Simulation summary

Ga4As4H4IBr3 (Pm) by r²SCAN+rVV10 with independent particles and HSE06's gap, where absorption reaches 1 per μm (remark: 0.31 eV above the gap) → absorption onset (α = 1 μm⁻¹) 1.86 eV
iron titanium oxide Fe8TiO14 (R3), gap: own, wavelength: 589, thickness: 500 by r²SCAN+U with independent particles and r²SCAN+U's gap, where absorption reaches 1 per μm (remark: by direct transitions alone, 0.18 eV above the indirect gap) → absorption onset (α = 1 μm⁻¹) 2.47 eV
magnesium nickel oxide Mg3NiO4 (Pm-3m), gap: HSE06, wavelength: 589, thickness: 500 by r²SCAN+U with independent particles and HSE06's gap, where absorption reaches 1 per μm (remark: by direct transitions alone, 0.40 eV above the indirect gap) → absorption onset (α = 1 μm⁻¹) 5.48 eV